DFT results

Fm-3m Al (110) with a Pm-3n V3Sn (110) overlayer was studied in r2SCAN+rVV10, where its work of separation equals 4.54 J/m², its shortest distance across equals 2.48 Å and its contact potential equals -0.356 eV. Within HSE, a nearest-neighbor H_i–Vac_Hf pair in m-HfO2 (remark: the host may rearrange around v_Hf–H_i(-5); v_Hf–H_i(-5) may not be converged; v_Hf(-4) may not be converged) is found to have a binding energy (positive if they attract) (v_Hf(-4) + H_i(-1) → v_Hf–H_i(-5)) of 0.02 eV. Fe_Ti in TiAu2 (space group I4/mmm) (1 in 9) was studied in r2SCAN+rVV10, where its substitution energy equals 1.79 eV. Within r2SCAN+rVV10, Na3Ce2NpSe6 (space group C2/m) is found to have a calculated least direct gap of 0.77 eV and a calculated band gap with spin-orbit coupling of 0.66 eV. N_O in ordered Hf0.75Zr0.25O2 (space group P1) (site 1a at 0.81 0.75 0.74, in the growth that favours it most) was studied in r2SCAN with HSE06 band edges, where its formation energy with Fermi level at valence band top (charge +3) equals -1.90 eV, its formation energy with Fermi level at valence band top (charge +2) equals -0.89 eV, its formation energy with Fermi level at valence band top (charge 0) equals 2.27 eV and its formation energy with Fermi level at valence band top (charge -1) equals 3.90 eV. F_S in chalcopyrite AgGaS2 (in the growth that favours it most) was studied in r2SCAN with HSE06 band edges, where its formation energy with Fermi level at valence band top (charge +1) equals 0.01 eV and its formation energy with Fermi level at valence band top (charge -1) equals 3.44 eV. amorphous indium zinc tin oxide (In0.78Zn0.13Sn0.09O1.48) was studied in r2SCAN+rVV10 (remark: a learned potential made the glass), where its electronic dielectric constant equals 4.55 and its static dielectric constant equals 16.5. Within PBEsol+DMFT, C15 HfCo2 is found to have a largest lasting moment of a d shell in the paramagnet of 0.295 μB, a largest instantaneous moment of a d shell of 1.491 μB and a mass enhancement of the quasiparticles of 1.461. Within r²SCAN, K4YNp3O12 (space group Im-3m) is found to have a magnetic moment of 0.00 μB per atom. Mg14CoVO16 (space group Pmmm) was studied in r2SCAN+U, where its rms displacement along one axis at 298 K (Mg) equals 0.064 Å, its rms displacement along one axis at 298 K (Co) equals 0.060 Å, its rms displacement along one axis at 298 K (V) equals 0.053 Å and its rms displacement along one axis at 298 K (O) equals 0.063 Å. Within HSE12s, Ag2AuSn (space group Cmcm) is found to have a calculated band gap of 0.00 eV. The (10-10) surface of TiTaGeC (space group P63mc) (ending in Ge (out of TiTaGe) over TiTa (out of TiTaGe) and 2 C) was studied in r²SCAN, where its work function equals 3.88 eV.